Simulation summary

Compound & Symmetry & Theory & Result \\
\hline
C$_{9}$H$_{18}$Cl$_{4}$N$_{3}$O$_{2}$P$_{3}$ & P$\bar{1}$, #2 & r2SCAN+rVV10 & electron effective mass at 8° from the b axis 2.1 m_e; m$_{e}$* at 9° from the (100) plane normal 11 m_e; m$_{e}$* (2° from c*) 23 m_e \\
barium telluride (BaTe) & P6$_{3}$/mmc, #194 & r2SCAN+rVV10 & effective mass of electrons in the (001) plane 0.65 m_e; electron effective mass m$_{e}$* along the c direction 0.37 m_e \\
C$_{7}$H$_{7}$NO$_{2}$ & P2$_{1}$, #4 & r2SCAN+rVV10 & b-axis electron effective mass 2.0 m_e; out-of-plane (⊥ ab) electron effective mass m* 2.5 m_e; effective mass of electrons along the crystallographic a axis 13 m_e \\
C$_{20}$H$_{36}$Cl$_{2}$CuN$_{12}$O$_{8}$ & P$\bar{1}$, #2 & r2SCAN+rVV10 & effective mass of electrons along the crystallographic a axis 9.7 m_e \\